DFT results

## A-site-ordered perovskite NdCu3Ru4O12
r²SCAN results
Curie-Weiss temperature Θ_CW (4f moments not included): 236 K

## orthorhombic PdAu6Zn5 [Cmmm, #65]
r²SCAN results
remark: metallic, and in good metals electrons carry most of the heat
B/G: 6.32
longitudinal sound velocity: 3.34 km/s
shear sound velocity: 1.21 km/s
average elastic wave velocity v_m: 1.37 km/s
T_D: 163 K
minimum lattice thermal conductivity: 0.51 W/(m K)

## monoclinic Zr5N2(301) [C2/c, #15]
r²SCAN results
work function φ: 3.02 eV

## rhombohedral Ga2ZrI6 [R-3, #148], at 300 K
r2SCAN+rVV10 results
upper cut-off frequency enclosing 50% of the integrated spectral thermal conductivity κ(ω): 21 1/cm
upper cut-off frequency enclosing 90% of the integrated spectral thermal conductivity κ(ω): 62 1/cm

## cubic CuSn4S8 [F-43m, #216]
r²SCAN results
3d orbital population per Cu atom (occupied states): 9.7
copper 3d band centre (filled states only, Fermi level at zero): -2.71 eV
5s orbital population per Sn atom (occupied states): 1.3
tin 5s band centre (filled states only, Fermi level at zero): -8.84 eV
5p orbital population per Sn atom (occupied states): 1.9
3p orbital population per S atom (occupied states): 4.6

## orthorhombic Fr2SiP2 [Ibam, #72]
r2SCAN+rVV10 shifted to the HSE06 gap results
calculated onset energy in excess of the band gap E_g: 0.54 eV
photon energy hν at the 10 per micron onset of direct absorption: 2.81 eV
589 nm absorption coefficient due to k-conserving transitions: 0.00 per μm
limiting efficiency of a 0.5-micrometre-thick solar cell based on the direct absorption spectrum: 11.5 %

## CdZn4S2Se3 [Imm2]
r²SCAN results
electron effective mass: 0.15 m0

## rhombohedral Cu3ScS3 [R-3, #148]
r²SCAN results
principal component of the electric field gradient at the copper site: 1.18 ×10²¹ V/m²
Cu quadrupolar asymmetry parameter η_Q: 0.63
unsigned quadrupole coupling constant (QCC) of Cu: 6.28 MHz
highest Cu NQR frequency: 3.34 MHz
principal component of the electric field gradient at the scandium site: 0.68 ×10²¹ V/m²
Sc quadrupolar asymmetry parameter η_Q: 0.00

## cubic CaYPt2(110) [Fm-3m, #225], 12.1 Å film
HSE06 results
remark: doubtful: it includes the strain energy of another functional's geometry
specific surface energy: 0.94 J/m2

## barytocalcite BaCa(CO3)2
r²SCAN results
formation energy from the elements: -2.44 eV/atom

## tetragonal ScMnCoGe2 [I-4m2, #119]
r²SCAN results
Sc 3d partial density of states at the Fermi level per eV per Sc atom: 0.61
Mn 3d partial density of states at the Fermi level per eV per Mn atom: 0.57
Co 3d partial density of states at the Fermi level per eV per Co atom: 1.02
Ge 4s partial density of states at the Fermi level per eV per Ge atom: 0.020
Ge 4p partial density of states at the Fermi level per eV per Ge atom: 0.23

## Sc6CSb2 [Fm-3m]
r²SCAN results
average atomic basin volume of scandium from Bader analysis: 14.4 Å^3
average atomic basin volume of carbon from Bader analysis: 17.4 Å^3
average atomic basin volume of antimony from Bader analysis: 39.8 Å^3

## rhombohedral HgZn4Se2Te3 [R3m, #160]
HSE06 results
formation energy from the elements: -0.59 eV/atom

## tetragonal Cd2Hg2ZnSe5 [I-4m2, #119], +2% uniaxial strain along [001]
Stillinger-Weber (force field) results
volume: 27.0 Å^3/atom

## orthorhombic Ca2HfO4 [Pbam, #55]
r²SCAN results
remark: without LO-TO splitting
highest Γ-point phonon frequency: 665 1/cm

## orthorhombic BaMgF4 (010) on a cuprite Cu2O (110) substrate
r2SCAN+rVV10 with HSE06 band edges results
ΔE_v (BaMgF4 relative to Cu2O): -5.20 eV
ΔE_c (BaMgF4 relative to Cu2O): 2.31 eV

## triclinic Au2InSbSe4 [P1, #1], at 300 K
r2SCAN+rVV10 results
median v_g of heat-carrying phonons along the direction of lowest κ: 0.76 km/s
κ-weighted median phonon lifetime for transport along the least conductive direction: 9.0 ps

## Y2AlSi [Pmc21]
r²SCAN results
principal component of the electric field gradient at the silicon site: -0.87 ×10²¹ V/m²

## orthorhombic La2Ag3Ga [Imm2, #44]
r²SCAN results
unscreened free-carrier plasma energy ħω_p: 3.20 eV
lowest principal unscreened plasma frequency: 2.60 eV
lowest plasmon frequency: 10.41 eV
plasmonic figure of merit −ε′/ε″ at 633 nm: 0.38
solar absorptance α_s (opaque): 39 %
T_lum (film thickness 10 nm): 34 %

## hexagonal ScGaO3 [P63cm, #185]
r2SCAN+rVV10 results
hydrostatic charge constant (d_h): 0.8 pC/N
minimum principal piezoelectric strain coefficient for a field along the polar axis: -0.7 pC/N
largest shear piezoelectric strain constant: 2.3 pC/N
maximum thickness-shear mode (TSM) coupling k²: 0.4 %

## m-HfO2, C_{O}–Ti_{Hf} center
PBE0 results
remark: C_O–Ti_Hf(+6) may not be converged
(6+/4+) defect level above the top of the valence band: 2.48 eV

## tetragonal CuZr2Sb3 [P-4m2, #115], Vac_{Cu} (q = 0) center, 24-atom cell
PBEsol results
DOS near E_F (about ±0.4 eV): 0.563 states/eV per atom

## triclinic LaY4Sc2 [P1, #1]
r²SCAN results
3d orbital population per Sc atom (occupied states): 1.7
scandium 3d band centre (filled states only, Fermi level at zero): -0.75 eV

## triclinic C8H13NO3 [P-1, #2]
r2SCAN+rVV10 results
2p orbital population per C atom (occupied states): 2.8
barycentre of the filled part of the C 2p band referenced to the valence band edge E_v: -4.55 eV
1s orbital population per H atom (occupied states): 0.7
barycentre of the filled part of the H 1s band referenced to the valence band edge E_v: -4.74 eV
2p orbital population per O atom (occupied states): 4.5
barycentre of the filled part of the O 2p band referenced to the valence band edge E_v: -4.38 eV